When orthorhombic FeMnZr6 (space group Amm2) is calculated with DFT-r2SCAN, the Zr–Fe nearest-neighbor distance is 2.62 Å and the Zr–Mn nearest-neighbor distance is 2.77 Å.

When orthorhombic AlBiO3 (space group Pcca) is calculated with DFT-r2SCAN, the Al–O nearest-neighbor distance is 1.78 Å and the Bi–O nearest-neighbor distance is 2.16 Å.

When orthorhombic PuAuRbTe3 (space group Cmcm) is calculated with r²SCAN+rVV10, the Au–Te nearest-neighbor distance is 2.73 Å, the Pu–Te nearest-neighbor distance is 3.04 Å and the Rb–Te nearest-neighbor distance is 3.65 Å.

We ran r²SCAN+rVV10 on K2Ac2PaTe6 (space group C2/m) and found that its Pa–Te nearest-neighbor distance is 3.11 Å, its Ac–Te nearest-neighbor distance is 3.32 Å and its K–Te nearest-neighbor distance is 3.51 Å.

When orthorhombic Ag2Pd3Mn (space group Cmmm) is calculated with DFT-r2SCAN, the Mn–Pd nearest-neighbor distance is 2.68 Å and the Pd–Ag nearest-neighbor distance is 2.72 Å.

When tetragonal GaPd2SrSb (space group P4/nmm) is calculated with DFT-r2SCAN, the Pd–Ga nearest-neighbor distance is 2.53 Å, the Pd–Sb nearest-neighbor distance is 2.66 Å and the Sr–Sb nearest-neighbor distance is 3.42 Å.

We ran DFT-r2SCAN on tetragonal AlZn4Sr2Ge3 (space group P-4m2) and found that its Zn–Ge nearest-neighbor distance is 2.50 Å, its Zn–Al nearest-neighbor distance is 2.61 Å and its Sr–Ge nearest-neighbor distance is 3.27 Å.

When Sr2PdAu3Al4 (space group P-4m2) is calculated with DFT-r2SCAN, the Au–Al nearest-neighbor distance is 2.55 Å, the Pd–Al nearest-neighbor distance is 2.55 Å and the Sr–Pd nearest-neighbor distance is 3.40 Å.

When monoclinic NpLi3Se4 (space group P2/c) is calculated with DFT-r2SCAN, the Np–Se nearest-neighbor distance is 2.67 Å and the Li–Se nearest-neighbor distance is 2.72 Å.

We ran r²SCAN+rVV10 on Hg5I2 (space group C2/m) and found that its shortest Hg–Hg distance is 2.64 Å and its Hg–I nearest-neighbor distance is 2.76 Å.

We ran DFT-r2SCAN on trigonal LaLi2NaAs2 (space group P-3m1) and found that its Li–As nearest-neighbor distance is 2.65 Å, its Na–Li nearest-neighbor distance is 2.80 Å and its La–As nearest-neighbor distance is 3.14 Å.

When monoclinic BaP2TeO8 (space group C2/m) is calculated with DFT-r2SCAN, the P–O nearest-neighbor distance is 1.51 Å, the Te–O nearest-neighbor distance is 2.11 Å and the Ba–O nearest-neighbor distance is 2.78 Å.

We ran DFT-r2SCAN on Ca2PaH8 (space group Immm) and found that its shortest H–H distance is 2.14 Å, its Pa–H nearest-neighbor distance is 2.25 Å and its Ca–H nearest-neighbor distance is 2.26 Å.

We ran DFT-r2SCAN on monoclinic VNb2C2 (space group C2/m) and found that its V–C nearest-neighbor distance is 1.98 Å and its Nb–C nearest-neighbor distance is 2.13 Å.

We ran DFT-r2SCAN on orthorhombic Ni6B2As (space group Immm) and found that its shortest B–B distance is 1.83 Å, its Ni–B nearest-neighbor distance is 2.01 Å and its Ni–As nearest-neighbor distance is 2.28 Å.

When hexagonal AlTiSc (space group P63/mmc) is calculated with DFT-r2SCAN, the Ti–Al nearest-neighbor distance is 2.73 Å and the shortest Sc–Sc distance is 2.93 Å.

When monoclinic Zr2Ac5O12 (space group C2/m) is calculated with DFT-r2SCAN, the Zr–O nearest-neighbor distance is 2.08 Å and the Ac–O nearest-neighbor distance is 2.51 Å.

We ran r²SCAN+U on Na2ScCrF8 (space group Cmmm) and found that its Cr–F nearest-neighbor distance is 1.87 Å, its Sc–F nearest-neighbor distance is 1.95 Å and its Na–F nearest-neighbor distance is 2.21 Å.

We ran DFT-r2SCAN on VCr4Ga (space group C2/m) and found that its shortest Cr–Cr distance is 2.53 Å, its V–Cr nearest-neighbor distance is 2.58 Å and its Cr–Ga nearest-neighbor distance is 2.62 Å.

When monoclinic Sc6AsP3S2 (space group C2/m) is calculated with DFT-r2SCAN, the Sc–P nearest-neighbor distance is 2.61 Å, the Sc–S nearest-neighbor distance is 2.67 Å and the Sc–As nearest-neighbor distance is 2.69 Å.

When trigonal ThGaLiCl6 (space group P-31c) is calculated with r²SCAN+rVV10, the Li–Cl nearest-neighbor distance is 2.58 Å, the Th–Cl nearest-neighbor distance is 2.69 Å and the Ga–Cl nearest-neighbor distance is 2.97 Å.

We ran r²SCAN+U on monoclinic MnCa2GeO6 (space group P21/c) and found that its Ge–O nearest-neighbor distance is 1.89 Å, its Mn–O nearest-neighbor distance is 1.91 Å and its Ca–O nearest-neighbor distance is 2.32 Å.

When orthorhombic CrLa2SbO7 (space group Imma) is calculated with r²SCAN+U, the Sb–O nearest-neighbor distance is 1.99 Å, the Cr–O nearest-neighbor distance is 2.05 Å and the La–O nearest-neighbor distance is 2.27 Å.

We ran r²SCAN+rVV10 on trigonal CaTlKBr6 (space group P-31c) and found that its Tl–Br nearest-neighbor distance is 2.77 Å, its Ca–Br nearest-neighbor distance is 2.88 Å and its K–Br nearest-neighbor distance is 3.23 Å.